Na₂O₆PbRh₂ (space group C2/m) by r²SCAN → unit cell volume 280.9 Å³, number of formula units Z 2
MoO₃W (space group R-3) by r2SCAN+U → cell volume (hexagonal axes, 30 atoms) 360.0 Å³
AlTa₂ (space group P6₃/mmc) by PET-OMat-S (machine-learned potential) → cell volume (Z = 2) 103.8 Å³, volume per atom 17.30 Å³
β-Mg₂O₇V₂ by r²SCAN → unit cell volume (Z = 2) 251.0 Å³
Cu2O(SO4) (space group C2/m) by r²SCAN → volume of the unit cell (32 atoms) 381.1 Å³
CoLu (space group R-3m) by PET-OMat-S (machine-learned potential) → unit cell volume (hexagonal axes) 110.7 Å³, number of formula units Z 3
Hf₂KO₆Sc (space group P4/mmm) by MACE-MPA-0 (machine-learned potential) → cell volume 134.9 Å³, number of atoms in the cell 10
CdNaP (space group P6₃/mmc) by GAM → cell volume V 146.5 Å³, number of atoms in the cell 6
Mn₃Se₄ (space group Fd-3m) by HSE12s → unit cell volume (Z = 8) 1318 Å³
Rb2ScTlCl6 (space group Fm-3m) by PET-OMat-S+D3(BJ) (machine-learned potential) → cell volume (Z = 4) 1318 Å³
MnO₄TiZn (space group Imma) by SevenNet-0 (machine-learned potential) → unit cell volume 324.4 Å³, number of atoms in the cell 28, volume per atom 11.58 Å³
LiNaS₂Zn (space group P3m1) by GGA-PBEsol → cell volume 89.74 Å³, number of atoms in the cell 5, volume per atom 17.95 Å³
Ge₂Pd₆Si (space group P-62m) by rMS-RPBEl → cell volume V 131.3 Å³, number of atoms in the cell 9
K₂Np₂Se₅ (space group Cmce) by r2SCAN+rVV10 → unit cell volume (36 atoms) 996.5 Å³
NiAs-type BiRh (space group P6₃/mmc) by r²SCAN → unit cell volume 84.20 Å³, number of atoms in the cell 4
Ga₂MgO₄ (space group R3m) by PET-OMat-S (machine-learned potential) → unit cell volume (hexagonal axes, 42 atoms) 449.5 Å³, volume per atom 10.70 Å³
orthorhombic SiP (space group Cmc21) by MACE-MPA-0+D3(BJ) (machine-learned potential) → unit-cell volume 956.7 Å³, number of formula units Z 24, volume per atom 19.93 Å³
CaPd₆Sn (space group P4/mmm) by r²SCAN → conventional cell volume 132.9 Å³, number of formula units Z 1
PdSnU (space group P6/mmm) by optB86b-vdW → volume of the unit cell (Z = 2) 122.6 Å³, volume per atom 20.43 Å³
N₂PRb (space group Fd-3m) by vdW-DF-cx → volume of the conventional unit cell (Z = 8) 433.3 Å³
Au₆Ba₂Sr (space group P6/mmm) by PET-OMAD-S (machine-learned potential) → unit-cell volume 237.1 Å³, number of formula units Z 1
T2-phase B₂GeTa₅ by r²SCAN → cell volume V (Z = 4) 453.4 Å³, volume per atom 14.17 Å³
MnPZr (space group P2₁/m) by r²SCAN → unit cell volume 270.2 Å³, number of atoms in the cell 18
CdPd₅Se (space group P4/mmm) by GGA-PBEsol → unit cell volume 111.6 Å³, number of atoms in the cell 7
Ge₅La₄Pt₂Si (space group Fmm2) by r²SCAN → unit cell volume (48 atoms) 1108 Å³
RbLiSiF6 (space group P312) by HSE → volume of the conventional unit cell 133.9 Å³, number of formula units Z 1, volume per atom 14.88 Å³
VNiSb2 (space group Pnma) by r²SCAN → conventional cell volume 293.1 Å³, number of formula units Z 4
C₃In₃Mo₄Zr₂ (space group C2/c) by r²SCAN → cell volume 750.7 Å³, number of formula units Z 4, volume per atom 15.64 Å³
NbSe₆Sn₂Te₂Zr (space group Pm) by rev-vdW-DF2 → cell volume 332.6 Å³, number of formula units Z 1
AsN₂S₂Y₆ (space group C2/m) by SevenNet-0 (machine-learned potential) → volume of the conventional unit cell 454.2 Å³, number of formula units Z 2
PdPt₂Rh₂₁ (space group Immm) by SevenNet-l3i5 (machine-learned potential) → cell volume V (48 atoms) 691.3 Å³
MgMnO₂ (space group R-3m) by GGA-PBEsol (remark: not the ground state) → unit cell volume (hexagonal axes) 122.3 Å³, number of formula units Z 3